Calculated properties

GGA-PBEsol run on Zn3Cd3S4Se2 in P1 finished: unit-cell volume = 274.3 Å³, number of atoms in the cell = 12
r2SCAN meta-GGA run on K3YV2O8 in P-3m1 finished: unit-cell volume = 228.2 Å³, number of atoms in the cell = 14, volume per atom = 16.30 Å³
r2SCAN+U run on KCu4MgV3O13 in P21/m finished: unit-cell volume = 529.8 Å³, number of atoms in the cell = 44
BEEF-vdW run on RePd4Ag in Pmmm finished: unit-cell volume (Z = 1) = 94.64 Å³
GGA-PBE run on Nb2O5 in Pbam finished: unit-cell volume = 249.9 Å³, number of atoms in the cell = 14
r2SCAN meta-GGA run on Mn2Ga5 in P4/mbm finished: unit-cell volume = 207.9 Å³, number of formula units Z = 2, volume per atom = 14.85 Å³
OFR2 run on Ru2Rh in P6_3/mmc finished: unit-cell volume = 80.74 Å³, number of formula units Z = 2
PET-OMAD-S (machine-learned potential) run on Hf6Sn2Ge in P-62m finished: unit-cell volume (9 atoms) = 186.5 Å³
HSE06 hybrid DFT run on Fe5Co2Ni in R3m finished: unit-cell volume (hexagonal axes, 24 atoms) = 287.2 Å³
r2SCAN meta-GGA run on Li2NiF4 in Cmmm finished: unit-cell volume = 141.1 Å³, number of formula units Z = 2
HSEsol run on GdVO4 in I41/amd finished: unit-cell volume = 321.6 Å³, number of atoms in the cell = 24
GGA-PBEsol run on LiCu4Al in F-43m finished: unit-cell volume = 309.1 Å³, number of formula units Z = 4
PET-MAD-S 1.6 (machine-learned potential) run on GaSb finished: unit-cell volume = 231.3 Å³, number of formula units Z = 4
PBE0 run on calomel (HgCl) finished: unit-cell volume = 243.7 Å³, number of atoms in the cell = 8, volume per atom = 30.46 Å³
GGA-PBEsol run on KCuH2O2 in C2 finished: unit-cell volume (Z = 2) = 165.3 Å³
r2SCAN meta-GGA run on BaPd2Ge in Pmmn finished: unit-cell volume = 189.0 Å³, number of formula units Z = 2
r2SCAN meta-GGA run on Ti3Ta3Al2C4 in P-3m1 finished: unit-cell volume = 155.5 Å³, number of atoms in the cell = 12
GGA-PBE run on Ni2S5 in P2_1 finished: unit-cell volume (14 atoms) = 366.8 Å³
r2SCAN meta-GGA run on BaMg2Cd3 in P4/mmm finished: unit-cell volume (Z = 1) = 153.8 Å³
PET-OMAD-S (machine-learned potential) run on Sc3Ru2Ir in P4/mmm finished: unit-cell volume = 95.51 Å³, number of formula units Z = 1, volume per atom = 15.92 Å³
r2SCAN+rVV10 run on Sr2(CN2)F2 in P-3m1 finished: unit-cell volume = 116.1 Å³, number of atoms in the cell = 7
GGA-PBE run on LiAlO2 in Pna21 finished: unit-cell volume = 166.2 Å³, number of atoms in the cell = 16
DFT-LDA run on La2NiN2 in I4/mmm finished: unit-cell volume = 163.3 Å³, number of atoms in the cell = 10
r2SCAN meta-GGA run on ScTiRu in P-62m finished: unit-cell volume = 159.8 Å³, number of atoms in the cell = 9, volume per atom = 17.76 Å³